First-principles data

Task: estimate the r2SCAN meta-GGA result for cubic Sc6Ir7Al16 (Fm-3m).
Answer: net magnetic moment μ 0.03 Bohr magnetons per atom

Q: What does AM05 give for orthorhombic nickel(II) sulfate (Cmcm) (remark: in its own antiferromagnetic order)?
A: The net magnetic moment μ is 0.00 Bohr magnetons per atom.

Task: estimate the HSE06 hybrid DFT result for the (010) face of monoclinic LiAg3Ru2O6 (C2/m) (8.9 Å film).
Answer: net magnetic moment μ 0.20 Bohr magnetons per atom

Q: What does r2SCAN meta-GGA give for SrZn2O3 (Immm)?
A: The net magnetic moment μ is 0.00 Bohr magnetons per atom.

Task: estimate the r2SCAN+rVV10 result for CsPuH2Br8 (P-1).
Answer: net magnetic moment μ 0.00 Bohr magnetons per atom

Task: estimate the r2SCAN meta-GGA result for stibiocolumbite (NbSbO4).
Answer: net magnetic moment μ 0.00 Bohr magnetons per atom

Task: estimate the GGA-PBEsol result for orthorhombic Ti2CrCN2 (Fmm2) (at 12 GPa).
Answer: net magnetic moment μ 0.00 Bohr magnetons per atom

Task: estimate the r2SCAN meta-GGA result for Ag2GeTeS2 (Cc).
Answer: net magnetic moment μ 0.00 Bohr magnetons per atom

Q: What does r2SCAN meta-GGA give for rhombohedral Al4O5 (R-3m)?
A: The net magnetic moment μ is 0.00 Bohr magnetons per atom.

Task: estimate the r2SCAN+rVV10 result for zinc-blende copper(I) fluoride.
Answer: net magnetic moment μ 0.03 Bohr magnetons per atom

Q: What does r2SCAN+rVV10 give for monoclinic Sr6RhBi2 (P21/c)?
A: The net magnetic moment μ is 0.00 Bohr magnetons per atom.

Task: estimate the r2SCAN meta-GGA result for Ti2CoSi2 (C2/m).
Answer: net magnetic moment μ 0.00 Bohr magnetons per atom

Task: estimate the r2SCAN meta-GGA result for monoclinic LuHfTaNbC4 (P2/m).
Answer: net magnetic moment μ 0.00 Bohr magnetons per atom

Task: estimate the r2SCAN meta-GGA result for monoclinic Cu4FeGe2S7 (C2).
Answer: net magnetic moment μ 0.00 Bohr magnetons per atom

Q: What does r2SCAN meta-GGA give for triclinic InRhVO6 (P-1) (remark: the magnetic order is undecided)?
A: The net magnetic moment μ is 0.10 Bohr magnetons per atom.

Task: estimate the DFT-LDA result for MnPd11 (Immm) (spins ferromagnetic).
Answer: net magnetic moment μ 0.39 Bohr magnetons per atom

Q: What does vdW-DF-cx give for InGeTe3 (P-31m)?
A: The net magnetic moment μ is 0.00 Bohr magnetons per atom.

Q: What does r2SCAN+rVV10 give for monoclinic K2AuU2Se6 (C2/m)?
A: The net magnetic moment μ is 0.00 Bohr magnetons per atom.

Q: What does r2SCAN meta-GGA give for orthorhombic Sc5Si2Te2 (Cmcm)?
A: The net magnetic moment μ is 0.00 Bohr magnetons per atom.

Q: What does r2SCAN meta-GGA give for monoclinic FeCrW2N4 (P21/m)?
A: The net magnetic moment μ is 0.00 Bohr magnetons per atom.

Task: estimate the r2SCAN+D3 result for L12 LuPt3 (Pm-3m).
Answer: net magnetic moment μ 0.00 Bohr magnetons per atom

Task: estimate the HSE06 hybrid DFT result for orthorhombic Ca3Fe2CuO8 (Pmmm).
Answer: net magnetic moment μ 0.61 Bohr magnetons per atom

Q: What does r2SCAN+U+rVV10 give for tetragonal InVI2F (P4/mmm)?
A: The net magnetic moment μ is 0.00 Bohr magnetons per atom.

Q: What does r2SCAN meta-GGA give for tetragonal Y3CoZn2 (P4/mmm) (at 1 GPa)?
A: The net magnetic moment μ is 0.09 Bohr magnetons per atom.